DFT results

We ran r²SCAN+rVV10 and r²SCAN on ordered Bi2Te1.5Se1.5 (space group R3m) and found that its electron Frohlich coupling is 0.388, its electron polaron binding is 6.4 meV, its electron polaron mass is 0.17 m_e, its hole Frohlich coupling is 0.500, its hole polaron binding is 8.3 meV and its hole polaron mass is 0.29 m_e.